With r²SCAN+rVV10, we obtain for Bi2 Hf2 Si3 in P21/c, monoclinic a cell volume V (Z = 8) of 1205 Å³ and a volume per atom of 21.51 Å³.

Calculations on BaTaO2N in P4mm with DFT-r2SCAN yield a cell volume V (5 atoms) of 71.30 Å³.

With DFT-PBEsol, we obtain for lithium niobate-type magnesium titanate a cell volume V (hexagonal axes, Z = 6) of 304.7 Å³.

With DFT-PBEsol, we obtain for Sb1 Sc2 Se1 in P4/mmm, tetragonal a cell volume V (Z = 1) of 88.84 Å³.

Calculations on In2CS in P3m1 with DFT-PBEsol yield a cell volume V of 81.89 Å³, a number of atoms in the cell of 4 and a volume per atom of 20.47 Å³.

Calculations on Br6 K1 Sn2 Tl1 in R3, rhombohedral with r²SCAN0 (remark: doubtful: it relaxed to a cell whose proportions differ from the given one's by over 8%) yield a cell volume V (hexagonal axes, Z = 3) of 1175 Å³ and a volume per atom of 39.16 Å³.

Calculations on Ge1 Hf1 Ni4 Zn2 in P4/mmm, tetragonal with optB88-vdW yield a cell volume V (8 atoms) of 103.9 Å³ and a volume per atom of 12.99 Å³.

With DFT-r2SCAN, we obtain for Ag1 Au4 Zn7 in P-1, triclinic a cell volume V (Z = 1) of 194.8 Å³.

Calculations on Mg5ZnO6 in P-4m2 with SevenNet-l3i5 (machine-learned potential) yield a cell volume V of 179.9 Å³ and a number of atoms in the cell of 12.

Calculations on Hf2 N4 Nb1 Zr1 in Cmmm, orthorhombic with DFT-PBEsol yield a cell volume V (Z = 2) of 179.8 Å³.

Calculations on Zr4V8W4CN7 in Fmm2 with DFT-r2SCAN yield a cell volume V (Z = 4) of 1143 Å³.

With r²SCAN+rVV10, we obtain for Bi4 S5 Se1 in C2/m, monoclinic a cell volume V of 563.8 Å³, a number of formula units Z of 2 and a volume per atom of 28.19 Å³.

Calculations on allabogdanite (Fe2P) in Pnma with DFT-r2SCAN yield a cell volume V of 133.2 Å³, a number of formula units Z of 4 and a volume per atom of 11.10 Å³.

Calculations on As1 In4 N1 P2 in Pm, monoclinic with GFN1-xTB (tight binding) yield a cell volume V of 194.1 Å³ and a number of formula units Z of 1.

Calculations on Cd4 S3 Te1 in Cm, monoclinic with Stillinger-Weber (force field) yield a cell volume V of 430.1 Å³, a number of atoms in the cell of 16 and a volume per atom of 26.88 Å³.

Calculations on Al1 Ta2 in I4/mmm, tetragonal with SOGGA yield a cell volume V of 101.8 Å³ and a number of formula units Z of 2.